Crystal	Symmetry	System	Theory	Remark	Result
Ni6Ge2P	P-62m	-	r²SCAN	-	bulk modulus 195 GPa
Cs2NpI5Br	I4mm	-	r2SCAN+rVV10	-	sizes of spin moments (with spin-orbit coupling, Np) 2.89 μB
TcFeSr2O6	I4/m	-	HSE06	-	sizes of the largest moments within atomic spheres (Fe) 4.01 μB; sizes of the largest moments within atomic spheres (Tc) 1.04 μB
Ca/InGaAs2(110) contact	-	-	r2SCAN with HSE06 band edges	this method failed a lab check: a barrier's change between two contacts on one III–V crystal; this method failed a lab check: a barrier's change between two nitrides or other such compounds on Si or Ge	electron barrier -0.385 eV; hole barrier 0.904 eV
Y6GeP2Se3	P-1	neutral Se vacancy defect (site 2 of 2), relative to the pure elements, supercell of 36 atoms	HSE06	doubtful: it includes the strain energy of another functional's geometry	formation energy 4.5 eV
C4H2O4N2	P21/c	-	r2SCAN+rVV10	-	quadrupole coupling size (N) 2.56 MHz; highest NQR line (N) 2.21 MHz
Dy3AgGeS7	P63	Ag on Dy's site, in the growth that favours it most	r2SCAN with HSE06 band edges	further charges may be stable	formation energy with Fermi level in mid gap 0.37 eV
Ca2MnPt4Ge3	P-4m2	-	r²SCAN	-	nearest neighbours (Pt–Ge) 2.42 Å; nearest neighbours (Mn–Pt) 2.55 Å; nearest neighbours (Ca–Ge) 3.22 Å